Formula	Space group	Functional	Result
ordered NaInSi0.5Ge1.5O6	#1	SevenNet-0 (machine-learned potential)	unit-cell volume 257.6 Å³; number of atoms in the cell 20
HfRu2Se6	#31	r²SCAN+rVV10	unit-cell volume (Z = 4) 733.0 Å³; volume per atom 20.36 Å³
ordered Hf0.5Ti0.5Se2	#12	r²SCAN+D3(BJ)	unit-cell volume 282.2 Å³; number of atoms in the cell 12
Gd2(CN2)3	#167	DFT-r2SCAN	unit-cell volume (hexagonal axes, Z = 6) 1117 Å³
TlCuPdSe5	#11	DFT-r2SCAN	unit-cell volume 395.8 Å³; number of atoms in the cell 16
Ag3B2	#2	DFT-r2SCAN	unit-cell volume 869.0 Å³; number of atoms in the cell 65
LiZnN	#160	DFT-r2SCAN	unit-cell volume (hexagonal axes, Z = 6) 212.2 Å³; volume per atom 11.79 Å³
palmierite-type Ba3Nb2O8	R-3m	vdW-DF2	unit-cell volume (hexagonal axes, 39 atoms) 726.6 Å³
NiCr3O6	#146	r²SCAN+U	unit-cell volume (hexagonal axes) 288.6 Å³; number of atoms in the cell 30
Ca4Co	#221	MACE-MPA-0 (machine-learned potential)	unit-cell volume (Z = 1) 171.9 Å³; volume per atom 34.38 Å³
ScMo	Pm-3m	DFT-r2SCAN	unit-cell volume (2 atoms) 37.58 Å³
TiAl2	Cmmm	MACE-MPA-0 (machine-learned potential)	unit-cell volume 189.1 Å³; number of formula units Z 4
ordered Hg0.25Zn0.75Se0.25Te0.75	#160	Stillinger-Weber (force field)	unit-cell volume (hexagonal axes, 24 atoms) 672.6 Å³
FeHf29N40	#12	DFT-r2SCAN	unit-cell volume (Z = 2) 1821 Å³; volume per atom 13.01 Å³
MgHg2S3	#71	DFT-PBEsol	unit-cell volume (Z = 2) 235.8 Å³; volume per atom 19.65 Å³
Al3Si4Sb3	P3	r²SCAN+rVV10	unit-cell volume 2042 Å³; number of formula units Z 8; volume per atom 25.52 Å³
KLaSi	#63	DFT-r2SCAN	unit-cell volume 483.8 Å³; number of formula units Z 4
Rb2Ba4Mn5TeO18	#166	r²SCAN+U	unit-cell volume (hexagonal axes, 90 atoms) 1198 Å³
Co3PtCu3	R3m	MACE-MPA-0 (machine-learned potential)	unit-cell volume (hexagonal axes, 21 atoms) 259.0 Å³
zincblende AgBr	-	DFT-PBEsol	unit-cell volume 231.6 Å³; number of atoms in the cell 8
Ag8Se	#139	DFT-r2SCAN	unit-cell volume (18 atoms) 320.4 Å³; volume per atom 17.80 Å³
TiAgCuSn	#216	DFT (LDA)	unit-cell volume 253.8 Å³; number of formula units Z 4
CoAu2PdIn	#156	DFT-PBEsol	unit-cell volume (Z = 1) 87.11 Å³
Sc2FeGeSi	#12	DFT-r2SCAN	unit-cell volume 341.8 Å³; number of formula units Z 4; volume per atom 17.09 Å³